With r2SCAN, we obtain for rhombohedral NiTiO3 (nickel titanate) [R-3, no. 148] a volume of the conventional unit cell (hexagonal axes) of 605.1 Å³, a number of formula units Z of 12 and a volume per atom of 10.08 Å³. Calculations on rock-salt yttrium monotelluride with LDA yield a unit-cell volume (Z = 4) of 219.2 Å³. Calculations on monoclinic SSeZr [Cm, no. 8] with r2SCAN+D3(BJ) yield a unit cell volume (18 atoms) of 435.9 Å³ and a volume per atom of 24.21 Å³. With r2SCAN+rVV10, we obtain for triclinic Se7Sn3 [P1, no. 1] a unit cell volume (Z = 6) of 1592 Å³ and a volume per atom of 26.54 Å³. With PBE+U, we obtain for monoclinic KLi7Mn2O6 [C2/m, no. 12] a unit cell volume of 384.6 Å³ and a number of formula units Z of 2. With r2SCAN, we obtain for tetragonal Al5CrMn2 [I4/mmm, no. 139] (remark: doubtful) a conventional cell volume of 229.0 Å³, a number of formula units Z of 2 and a volume per atom of 14.31 Å³. Calculations on cubic AuKTe [F-43m, no. 216] with optB88-vdW yield a unit cell volume of 367.6 Å³, a number of atoms in the cell of 12 and a volume per atom of 30.64 Å³. Calculations on trigonal AlN2Sc [P3m1, no. 156] with LAK yield a cell volume of 50.55 Å³ and a number of atoms in the cell of 4. Calculations on monoclinic Pb2MnWO6 (lead manganese tungstate) [P2_1/c, no. 14] with CHGNet 0.3.0 (machine-learned potential) (remark: not the ground state) yield a unit cell volume of 276.8 Å³, a number of atoms in the cell of 20 and a volume per atom of 13.84 Å³. With PET-MAD-S 1.6 (machine-learned potential), we obtain for tetragonal AsBrZn2 [I-42d, no. 122] a cell volume (Z = 4) of 400.5 Å³ and a volume per atom of 25.03 Å³. Calculations on Mo3CP2 [R32] with MACE-MPA-0 (machine-learned potential) yield a unit cell volume (hexagonal axes) of 230.6 Å³ and a number of formula units Z of 3. Calculations on trigonal Al2CuF2Li3O4 [P-3m1, no. 164] with r2SCAN yield a unit cell volume (Z = 1) of 109.4 Å³ and a volume per atom of 9.120 Å³. With BEEF-vdW, we obtain for HgAlPSe [R3m] a unit cell volume (hexagonal axes, 12 atoms) of 301.3 Å³. With r2SCAN+rVV10, we obtain for hexagonal Bi3Cs2Pd3 [P-6m2, no. 187] a conventional cell volume of 538.4 Å³, a number of formula units Z of 2 and a volume per atom of 33.65 Å³. With r2SCAN, we obtain for rhombohedral NaRhS2 [R3m, no. 160] a cell volume (hexagonal axes, 12 atoms) of 215.3 Å³. Calculations on tetragonal CuNiSi2Ta [I-4m2, no. 119] with r2SCAN yield a volume of the unit cell of 129.3 Å³, a number of atoms in the cell of 10 and a volume per atom of 12.93 Å³. Calculations on monoclinic Ho2S4Sc3Se2 [C2/m, no. 12] with revTPSS yield a cell volume of 461.8 Å³ and a number of atoms in the cell of 22. With r2SCAN, we obtain for tetragonal CuHf3Rh2 [P4/mmm, no. 123] a cell volume V (Z = 1) of 102.2 Å³. With PET-OMAD-S (machine-learned potential), we obtain for rhombohedral HgPbSeTe [R3m, no. 160] a unit cell volume (hexagonal axes, Z = 3) of 331.6 Å³ and a volume per atom of 27.64 Å³. With r2SCAN, we obtain for monoclinic Cr2N6Y3 [C2/m, no. 12] a cell volume V of 263.3 Å³, a number of formula units Z of 2 and a volume per atom of 11.97 Å³. With r2SCAN, we obtain for monoclinic Bi2IrO5 [C2/c, no. 15] a unit cell volume of 437.4 Å³, a number of formula units Z of 4 and a volume per atom of 13.67 Å³. Calculations on rhombohedral GaIn7Se8 [R3m, no. 160] with r2SCAN yield a conventional cell volume (hexagonal axes) of 1444 Å³ and a number of formula units Z of 3. Calculations on CdAl2B6 [P6/mmm] with HSE06 yield a volume of the unit cell (9 atoms) of 83.99 Å³. Calculations on Ni2CuAl4 [R3m] with PBEsol yield a cell volume (hexagonal axes, 21 atoms) of 278.3 Å³ and a volume per atom of 13.25 Å³. Calculations on CoCuSb2 [P-3m1] with r2SCAN yield a unit cell volume (4 atoms) of 71.40 Å³ and a volume per atom of 17.85 Å³. Calculations on monoclinic GeNiPtSi [P2_1/m, no. 11] with MACE-MPA-0 (machine-learned potential) yield a cell volume (Z = 2) of 116.5 Å³ and a volume per atom of 14.56 Å³. Calculations on tetragonal Au2CNRh2Sr4 [I4/mmm, no. 139] with PBEsol yield a conventional cell volume (Z = 2) of 433.3 Å³. With MEAM (force field), we obtain for orthorhombic Fe2Ni [Fmmm, no. 69] a cell volume V (Z = 4) of 139.4 Å³. Calculations on YScO3 [P21/m] with PBEsol yield a cell volume (Z = 2) of 126.9 Å³. Calculations on hexagonal C2GaInV4 [P-6m2, no. 187] with MACE-MPA-0 (machine-learned potential) yield a cell volume V of 101.3 Å³, a number of formula units Z of 1 and a volume per atom of 12.66 Å³. Calculations on Sb6STe8 [C2/m] with PBE+D3(BJ) yield a unit cell volume (Z = 2) of 916.6 Å³. Calculations on KMo3N4 [P-3m1] with r2SCAN yield a cell volume of 89.12 Å³ and a number of atoms in the cell of 8.